DFT results

formula  symmetry  method  absorption cross section per unit volume of a small sphere in water from 400 to 700 nm [μm²/μm³]  absorption cross section per unit volume of a small sphere in water from 700 to 1350 nm [μm²/μm³]
NiRhPt2  #123  DFT (r2SCAN)  9.7  2.1